First-principles data

compound & space group & case & method & remark & result \\
\hline
rhombohedral strontium indium rhodium oxide Sr$_3$InRhO$_6$ & R$\bar{3}$c, No. 167 & p-type carriers & r²SCAN + SOC & - & thermopower S with 1e+18 carriers/cm³ at 600 K 790 uV/K; thermopower S with 1e+19 carriers/cm³ at 600 K 592 uV/K; thermopower S with 1e+20 carriers/cm³ at 600 K 394 uV/K; thermopower S with 1e+21 carriers/cm³ at 600 K 193 uV/K \\
Pr2O2Se & P-3m1 & electrons & r²SCAN + SOC & - & thermopower S with 1e+18 carriers/cm³ at 600 K -585 uV/K; thermopower S with 1e+19 carriers/cm³ at 600 K -388 uV/K; thermopower S with 1e+20 carriers/cm³ at 600 K -199 uV/K; thermopower S with 1e+21 carriers/cm³ at 600 K -63 uV/K \\
tetragonal scandium zirconium oxide Sc$_2$Zr$_8$O$_{19}$ & P$\bar{4}$m2, No. 115 & p-type carriers & r²SCAN + SOC & The holes are so heavy that they may hop rather than move in bands, which the calculation assumes & thermopower S with 1e+18 carriers/cm³ at 600 K 756 uV/K; thermopower S with 1e+19 carriers/cm³ at 600 K 558 uV/K; thermopower S with 1e+20 carriers/cm³ at 600 K 360 uV/K; thermopower S with 1e+21 carriers/cm³ at 600 K 164 uV/K \\
monoclinic calcium rhodium tantalum oxide Ca$_2$RhTaO$_6$ & P2$_1$/c, No. 14 & electron transport & r²SCAN + SOC & - & thermopower S with 1e+18 carriers/cm³ at 600 K -707 uV/K; thermopower S with 1e+19 carriers/cm³ at 600 K -509 uV/K; thermopower S with 1e+20 carriers/cm³ at 600 K -313 uV/K; thermopower S with 1e+21 carriers/cm³ at 600 K -127 uV/K \\
monoclinic zinc succinate (ZnH$_4$C$_4$O$_4$) & C2/c, No. 15 & electron transport & r²SCAN + SOC & - & thermopower S with 1e+18 carriers/cm³ at 600 K -798 uV/K; thermopower S with 1e+19 carriers/cm³ at 600 K -600 uV/K; thermopower S with 1e+20 carriers/cm³ at 600 K -401 uV/K; thermopower S with 1e+21 carriers/cm³ at 600 K -205 uV/K \\
HfNb3O6 & R-3 & holes & r²SCAN + SOC & The undoped crystal's own electrons and holes change the coefficient by 10 μV/K or more up to 10¹⁸ per cm³ at 900 K, and the second set's often at heavier doping and lower temperature too. Those values hang on the gap, and on giving electrons and holes the same relaxation time. r2SCAN usually makes a gap too narrow. HSE06 gives these bands a gap of 2.00 eV & thermopower S with 1e+18 carriers/cm³ at 600 K 708 uV/K; thermopower S with 1e+19 carriers/cm³ at 600 K 509 uV/K; thermopower S with 1e+20 carriers/cm³ at 600 K 312 uV/K; thermopower S with 1e+21 carriers/cm³ at 600 K 122 uV/K \\
La3AsS6 & Cmc21 & electrons & r²SCAN + SOC & - & thermopower S with 1e+18 carriers/cm³ at 600 K -706 uV/K; thermopower S with 1e+19 carriers/cm³ at 600 K -508 uV/K; thermopower S with 1e+20 carriers/cm³ at 600 K -310 uV/K; thermopower S with 1e+21 carriers/cm³ at 600 K -118 uV/K \\
CrB-type vanadium monoboride & - & electron transport & HSE06 + SOC & - & thermopower S with 1e+18 carriers/cm³ at 600 K -31 uV/K; thermopower S with 1e+19 carriers/cm³ at 600 K -31 uV/K; thermopower S with 1e+20 carriers/cm³ at 600 K -31 uV/K; thermopower S with 1e+21 carriers/cm³ at 600 K -29 uV/K \\
Li2CaTa2O7 & Cmcm & electrons & r²SCAN + SOC & - & thermopower S with 1e+18 carriers/cm³ at 600 K -602 uV/K; thermopower S with 1e+19 carriers/cm³ at 600 K -404 uV/K; thermopower S with 1e+20 carriers/cm³ at 600 K -211 uV/K; thermopower S with 1e+21 carriers/cm³ at 600 K -50 uV/K \\
Li2B6O9F2 & Cc & electrons & r²SCAN + SOC & - & thermopower S with 1e+18 carriers/cm³ at 600 K -530 uV/K; thermopower S with 1e+19 carriers/cm³ at 600 K -334 uV/K; thermopower S with 1e+20 carriers/cm³ at 600 K -153 uV/K; thermopower S with 1e+21 carriers/cm³ at 600 K -23 uV/K \\
Cs2LiNbS4 & P-1 & electrons & HSE06 + SOC & - & thermopower S with 1e+18 carriers/cm³ at 600 K -707 uV/K; thermopower S with 1e+19 carriers/cm³ at 600 K -509 uV/K; thermopower S with 1e+20 carriers/cm³ at 600 K -314 uV/K; thermopower S with 1e+21 carriers/cm³ at 600 K -134 uV/K \\
triclinic cesium sulfide CsS$_3$ & P$\bar{1}$, No. 2 & p-type carriers & HSE06 + SOC & - & thermopower S with 1e+18 carriers/cm³ at 600 K 686 uV/K; thermopower S with 1e+19 carriers/cm³ at 600 K 487 uV/K; thermopower S with 1e+20 carriers/cm³ at 600 K 289 uV/K; thermopower S with 1e+21 carriers/cm³ at 600 K 93 uV/K \\
rhombohedral sodium zinc arsenide NaZn$_4$As$_3$ & R$\bar{3}$m, No. 166 & p-type carriers & HSE06 + SOC & - & thermopower S with 1e+18 carriers/cm³ at 600 K 480 uV/K; thermopower S with 1e+19 carriers/cm³ at 600 K 307 uV/K; thermopower S with 1e+20 carriers/cm³ at 600 K 154 uV/K; thermopower S with 1e+21 carriers/cm³ at 600 K 53 uV/K \\
monoclinic Sr$_2$GeF$_8$ & C2/m, No. 12 & p-type carriers & HSE06 + SOC & - & thermopower S with 1e+18 carriers/cm³ at 600 K 766 uV/K; thermopower S with 1e+19 carriers/cm³ at 600 K 568 uV/K; thermopower S with 1e+20 carriers/cm³ at 600 K 369 uV/K; thermopower S with 1e+21 carriers/cm³ at 600 K 166 uV/K \\
monoclinic potassium hexafluorohafnate (K$_2$HfF$_6$) & C2/c, No. 15 & electron transport & HSE06 + SOC & - & thermopower S with 1e+18 carriers/cm³ at 600 K -757 uV/K; thermopower S with 1e+19 carriers/cm³ at 600 K -558 uV/K; thermopower S with 1e+20 carriers/cm³ at 600 K -361 uV/K; thermopower S with 1e+21 carriers/cm³ at 600 K -172 uV/K \\
trigonal silver zinc indium fluoride AgZnInF$_6$ & P$\bar{3}$1c, No. 163 & p-type carriers & r²SCAN + SOC & The holes are so heavy that they may hop rather than move in bands, which the calculation assumes & thermopower S with 1e+18 carriers/cm³ at 600 K 848 uV/K; thermopower S with 1e+19 carriers/cm³ at 600 K 649 uV/K; thermopower S with 1e+20 carriers/cm³ at 600 K 451 uV/K; thermopower S with 1e+21 carriers/cm³ at 600 K 251 uV/K \\
tetragonal niobium iridium indium antimonide Nb$_2$Ir$_2$InSb & I$\bar{4}$2d, No. 122 & electron transport & r²SCAN + SOC & The undoped crystal's own electrons and holes change the coefficient by 10 μV/K or more up to 10¹⁸ per cm³ at 600 K and up to 10¹⁹ at 900 K, and the second set's often at heavier doping and lower temperature too. Those values hang on the gap, and on giving electrons and holes the same relaxation time. HSE06 gives these bands a gap of 1.00 eV & thermopower S with 1e+18 carriers/cm³ at 600 K -512 uV/K; thermopower S with 1e+19 carriers/cm³ at 600 K -349 uV/K; thermopower S with 1e+20 carriers/cm³ at 600 K -170 uV/K; thermopower S with 1e+21 carriers/cm³ at 600 K -50 uV/K \\
monoclinic barium peroxide (BaO$_2$) & C2/c, No. 15 & electron transport & HSE06 + SOC & - & thermopower S with 1e+18 carriers/cm³ at 600 K -624 uV/K; thermopower S with 1e+19 carriers/cm³ at 600 K -426 uV/K; thermopower S with 1e+20 carriers/cm³ at 600 K -234 uV/K; thermopower S with 1e+21 carriers/cm³ at 600 K -91 uV/K \\
chalcopyrite MgSiAs2 & I-42d & holes & r²SCAN + SOC & - & thermopower S with 1e+18 carriers/cm³ at 600 K 572 uV/K; thermopower S with 1e+19 carriers/cm³ at 600 K 381 uV/K; thermopower S with 1e+20 carriers/cm³ at 600 K 228 uV/K; thermopower S with 1e+21 carriers/cm³ at 600 K 117 uV/K \\
orthorhombic sodium palladium selenide Na$_2$PdSe$_2$ & Cmc2$_1$, No. 36 & p-type carriers & r²SCAN + SOC & The undoped crystal's own electrons and holes change the coefficient by 10 μV/K or more up to 10¹⁹ per cm³ at 900 K, and the second set's often at heavier doping and lower temperature too. Those values, of which some even have their sign reversed, hang on the gap, and on giving electrons and holes the same relaxation time. r2SCAN usually makes a gap too narrow. HSE06 gives these bands a gap of 1.54 eV & thermopower S with 1e+18 carriers/cm³ at 600 K 710 uV/K; thermopower S with 1e+19 carriers/cm³ at 600 K 520 uV/K; thermopower S with 1e+20 carriers/cm³ at 600 K 327 uV/K; thermopower S with 1e+21 carriers/cm³ at 600 K 166 uV/K \\
orthorhombic Sc$_2$TeS$_2$ & Immm, No. 71 & p-type carriers & HSE06 + SOC & - & thermopower S with 1e+18 carriers/cm³ at 600 K 475 uV/K; thermopower S with 1e+19 carriers/cm³ at 600 K 282 uV/K; thermopower S with 1e+20 carriers/cm³ at 600 K 127 uV/K; thermopower S with 1e+21 carriers/cm³ at 600 K 71 uV/K \\
monoclinic scandium tantalate (ScTaO$_4$) & P2$_1$/c, No. 14 & p-type carriers & r²SCAN + SOC & - & thermopower S with 1e+18 carriers/cm³ at 600 K 693 uV/K; thermopower S with 1e+19 carriers/cm³ at 600 K 494 uV/K; thermopower S with 1e+20 carriers/cm³ at 600 K 299 uV/K; thermopower S with 1e+21 carriers/cm³ at 600 K 125 uV/K \\
monoclinic barium phosphide BaP$_2$ & P2$_1$/c, No. 14 & p-type carriers & r²SCAN + SOC & The undoped crystal's own electrons and holes change the coefficient by 10 μV/K or more up to 10¹⁸ per cm³ at 600 K and up to 10¹⁹ at 900 K, and the second set's often at heavier doping and lower temperature too. Those values hang on the gap, and on giving electrons and holes the same relaxation time. r2SCAN usually makes a gap too narrow. HSE06 gives these bands a gap of 1.12 eV & thermopower S with 1e+18 carriers/cm³ at 600 K 678 uV/K; thermopower S with 1e+19 carriers/cm³ at 600 K 491 uV/K; thermopower S with 1e+20 carriers/cm³ at 600 K 301 uV/K; thermopower S with 1e+21 carriers/cm³ at 600 K 139 uV/K \\
tetragonal CrAg$_6$SiO$_8$ & I4$_1$/amd, No. 141 & p-type carriers & r²SCAN + SOC & The undoped crystal's own electrons and holes change the coefficient by 10 μV/K or more up to 10²⁰ per cm³ at 300 K, up to 10²⁰ at 600 K and up to 10²¹ at 900 K, and the second set's often at heavier doping and lower temperature too. Those values, of which some even have their sign reversed, hang on the gap, and on giving electrons and holes the same relaxation time. r2SCAN can close a real gap. HSE06 gives these bands a gap of 0.68 eV & thermopower S with 1e+18 carriers/cm³ at 600 K -44 uV/K; thermopower S with 1e+19 carriers/cm³ at 600 K -40 uV/K; thermopower S with 1e+20 carriers/cm³ at 600 K -4 uV/K; thermopower S with 1e+21 carriers/cm³ at 600 K 55 uV/K \\
orthorhombic TaAg$_3$Se$_2$S$_2$ & Cmm2, No. 35 & p-type carriers & r²SCAN + SOC & - & thermopower S with 1e+18 carriers/cm³ at 600 K 670 uV/K; thermopower S with 1e+19 carriers/cm³ at 600 K 473 uV/K; thermopower S with 1e+20 carriers/cm³ at 600 K 283 uV/K; thermopower S with 1e+21 carriers/cm³ at 600 K 118 uV/K \\
rhombohedral potassium lithium bismuth oxide KLi$_6$BiO$_6$ & R$\bar{3}$m, No. 166 & electron transport & r²SCAN + SOC & - & thermopower S with 1e+18 carriers/cm³ at 600 K -509 uV/K; thermopower S with 1e+19 carriers/cm³ at 600 K -313 uV/K; thermopower S with 1e+20 carriers/cm³ at 600 K -136 uV/K; thermopower S with 1e+21 carriers/cm³ at 600 K -36 uV/K \\
monoclinic ordered Sn$_{0.25}$Ge$_{0.75}$S & Pm, No. 6 & p-type carriers & HSE06 + SOC & - & thermopower S with 1e+18 carriers/cm³ at 600 K 666 uV/K; thermopower S with 1e+19 carriers/cm³ at 600 K 468 uV/K; thermopower S with 1e+20 carriers/cm³ at 600 K 275 uV/K; thermopower S with 1e+21 carriers/cm³ at 600 K 107 uV/K \\
tetragonal ordered Mg$_{0.75}$Cd$_{0.125}$Zn$_{0.125}$O & P4/mmm, No. 123 & p-type carriers & r²SCAN + SOC & - & thermopower S with 1e+18 carriers/cm³ at 600 K 576 uV/K; thermopower S with 1e+19 carriers/cm³ at 600 K 377 uV/K; thermopower S with 1e+20 carriers/cm³ at 600 K 180 uV/K; thermopower S with 1e+21 carriers/cm³ at 600 K 60 uV/K \\
rock-salt strontium oxide & Fm$\bar{3}$m, No. 225 & electron transport & r²SCAN + SOC & - & thermopower S with 1e+18 carriers/cm³ at 600 K -607 uV/K; thermopower S with 1e+19 carriers/cm³ at 600 K -409 uV/K; thermopower S with 1e+20 carriers/cm³ at 600 K -218 uV/K; thermopower S with 1e+21 carriers/cm³ at 600 K -71 uV/K \\
monoclinic Mo-Al compound Mo$_3$Al$_8$ & C2/m, No. 12 & p-type carriers & r²SCAN + SOC & The undoped crystal's own electrons and holes change the coefficient by 10 μV/K or more up to 10²⁰ per cm³ at 300 K, up to 10²¹ at 600 K and up to 10²¹ at 900 K, and the second set's often at heavier doping and lower temperature too. Those values, of which some even have their sign reversed, hang on the overlap, and on giving electrons and holes the same relaxation time. HSE06 gives these bands a gap of 0.18 eV & thermopower S with 1e+18 carriers/cm³ at 600 K -44 uV/K; thermopower S with 1e+19 carriers/cm³ at 600 K -41 uV/K; thermopower S with 1e+20 carriers/cm³ at 600 K -6 uV/K; thermopower S with 1e+21 carriers/cm³ at 600 K 95 uV/K \\
chalcopyrite In$_{0.5}$Al$_{0.5}$As & - & electron transport & r²SCAN + SOC & - & thermopower S with 1e+18 carriers/cm³ at 600 K -281 uV/K; thermopower S with 1e+19 carriers/cm³ at 600 K -119 uV/K; thermopower S with 1e+20 carriers/cm³ at 600 K -108 uV/K \\
C4H6ClLiN2 & Pca21 & holes & r²SCAN + SOC & - & thermopower S with 1e+18 carriers/cm³ at 600 K 742 uV/K; thermopower S with 1e+19 carriers/cm³ at 600 K 544 uV/K; thermopower S with 1e+20 carriers/cm³ at 600 K 344 uV/K; thermopower S with 1e+21 carriers/cm³ at 600 K 135 uV/K \\